Substitutional F on the O site (F_O) in β-RbSmMo₂O₈ (8d site (0.24, 0.41, 0.68)) was studied in r2SCAN with HSE06 band edges, where its number of unpaired electrons per defect of charge +1 equals 0.00 and its number of unpaired electrons per defect of charge 0 equals 1. Within DFT-HSE06, sodium hexabromoplatinate(IV) (R3̄, no. 148) is found to have a calculated smallest direct gap of 2.80 eV, a bandgap calculated with spin–orbit coupling (SOC) of 2.52 eV and a calculated smallest direct gap including spin–orbit coupling (SOC) of 2.74 eV. Within DFT-r2SCAN, KMn(SeO4)2 (P-1) is found to have a stiffness matrix element C24 of 3.7 GPa, a stiffness matrix element C25 of 3.3 GPa, a stiffness matrix element C26 of -16.6 GPa, a stiffness matrix element C34 of 4.2 GPa, a stiffness matrix element C35 of 5.6 GPa and a stiffness matrix element C36 of -6.1 GPa. BaMgCoF₆ (C2/c, no. 15) was studied in r2SCAN+U and HSE06, where its static εr equals 7.2. Sr₄Pd₈InGa₃ (Fmm2, no. 42) was studied in DFT-r2SCAN, where its DOS within ~0.4 eV of EF equals 0.341 states/eV per atom and its mixing enthalpy with respect to Pmmn SrPd₂In and Pmmn SrPd₂Ga equals 3.365 meV/atom. Ta₃Ge₂ (P4/mbm, no. 127) was studied in DFT-r2SCAN, where its elastic shear modulus equals 97.0 GPa, its Young's modulus of elasticity equals 251 GPa, its negative ratio of transverse to axial strain equals 0.30, its crystallographic density Dx equals 13.9 g/cc, its hydrostatic bulk modulus equals 204 GPa and its universal anisotropy index A^U equals 0.33. Within r2SCAN shifted to the HSE06 gap + SOC, Sr2CaBi2 (Ibam) is found to have a calculated onset energy in excess of the band gap Eg of 0.36 eV, a photon energy hν at the 10 per micron onset of direct absorption of 1.57 eV, a direct optical absorption coefficient α at λ = 589 nm of 30 per μm and an ideal solar conversion efficiency of a 0.5 micron thick PV cell without phonon-assisted absorption of 15.6 %. Within r2SCAN+rVV10, CsMnS₂ (C2/m, no. 12) is found to have a CBM effective mass of 1.20 m_e. Within r2SCAN+rVV10, NdNpO₂I₂ (P4mm, no. 99) is found to have an E(VB) − E(VB−1) in the spin channel of the valence-band maximum of 0.02 eV. Mg₄NiO₅ (R3̄m, no. 166) (temperature: 300) was studied in Boltzmann equation in r2SCAN+U (remark: without scattering by spins), where its r2SCAN+U direction-averaged lattice thermal conductivity κL at 300 K equals 19.6 W/mK. As measured, the interface of GaAs with In0.5Al0.5P has a valence band offset of 0.62 eV (GaAs's edge is the higher). the junction between GaAs and In₀.₅Al₀.₅P on GaAs(110) was studied in HSE06 + SOC, where its ΔEv (first layer relative to the second layer) equals 0.750 eV, its calculated Eg(first layer) equals 1.304 eV and its calculated Eg(second layer) equals 2.168 eV. metaarsenic acid (P2₁/c, no. 14) was studied in DFT-HSE06, where its calculated smallest direct gap equals 5.85 eV. Rh₆CuGa₅ (Cmmm, no. 65) was studied in DFT-r2SCAN, where its intraband plasma frequency equals 4.36 eV, its rms band velocity at the Fermi level equals 6.12 ×10⁵ m/s, its bulk resistivity × electron mean free path equals 18.9 ×10⁻¹⁶ Ω m², its minimum unscreened plasma frequency equals 4.18 eV, its largest principal plasma frequency equals 4.45 eV and its resistivity–mean free path product along the best axis equals 18.1 ×10⁻¹⁶ Ω m². Pt₄AuZn₁₀ (R3̄m, no. 166) was studied in DFT-r2SCAN, where its N(EF) with SOC equals 0.27 per eV per atom. Sc₃MgIn (Cmcm, no. 63) was studied in DFT-r2SCAN, where its electric field gradient Vzz at Mg equals -0.56 ×10²¹ V/m², its EFG asymmetry parameter η at the Mg site equals 0.03, its Mg quadrupolar coupling constant CQ (absolute value) equals 2.69 MHz, its highest nuclear quadrupole resonance frequency of magnesium equals 0.808 MHz, its electric field gradient Vzz at In equals 0.95 ×10²¹ V/m² and its EFG asymmetry parameter η at the In site equals 0.14. Within DFT-r2SCAN, NbFe₄Zn (F4̄3m, no. 216) is found to have a volume of 12.9 Å³ per atom. Zr₂Se₂S (C2/m, no. 12) was studied in DFT-r2SCAN, where its resistivity–mean free path product along the worst axis equals 25.1 ×10⁻¹⁶ Ω m². Ba3Sr2Si2N6 (C2/c) was studied in DFT-r2SCAN, where its electric field gradient Vzz at Sr equals 12.4 ×10²¹ V/m², its EFG asymmetry parameter η at the Sr site equals 0.69, its Sr quadrupolar coupling constant CQ (absolute value) equals 91.2 MHz, its highest nuclear quadrupole resonance frequency of strontium equals 14.6 MHz, its electric field gradient Vzz at Si equals 3.01 ×10²¹ V/m² and its EFG asymmetry parameter η at the Si site equals 0.54. Hf₂C (R3̄m, no. 166) was studied in DFT-r2SCAN, where its resistivity–mean free path product in the basal plane equals 11.54 10⁻¹⁶ Ω m² and its product of resistivity and electron mean free path along the c direction equals 13.88 10⁻¹⁶ Ω m². Ce₃UN₆ (R3̄, no. 148) was studied in DFT-r2SCAN, where its 5f-projected electron count per U site in the occupied bands equals 2.6, its occupied U 5f band center relative to the valence band maximum equals -1.20 eV, its 2p-projected electron count per N site in the occupied bands equals 3.7 and its occupied N 2p band center relative to the valence band maximum equals -1.62 eV. Within r2SCAN+rVV10, glassy 74.2HfO₂·14.5Nb₂O₅·11.3Al₂O₃ (remark: a learned potential made the glass) is found to have a mass density ρm of 7.49 g/cc. Within r2SCAN+rVV10, a Sn₃Te₂Se(0001) slab (P3̄m1, no. 164) (terminated by half a layer of Sn, with Te, Sn and Se beneath) is found to have a direction-averaged surface stress (tensile positive) of 0.4 N/m. Within r2SCAN+rVV10, Sn4SiAs6 (Cc) is found to have a Sn 5s partial density of states at the Fermi level per eV per Sn atom of 0.032, a Sn 5p partial density of states at the Fermi level per eV per Sn atom of 0.045, a Si 3p partial density of states at the Fermi level per eV per Si atom of 0.005, an As 4s partial density of states at the Fermi level per eV per As atom of 0.009 and an As 4p partial density of states at the Fermi level per eV per As atom of 0.052. Ca₃Ce₂ZrP₆ (C2/m, no. 12) was studied in r2SCAN shifted to the HSE06 gap, where its calculated onset energy in excess of the band gap Eg equals 0.67 eV, its photon energy hν at the 10 per micron onset of direct absorption equals 1.47 eV, its direct optical absorption coefficient α at λ = 589 nm equals 60 per μm and its ideal solar conversion efficiency of a 0.5 micron thick PV cell without phonon-assisted absorption equals 13.3 %.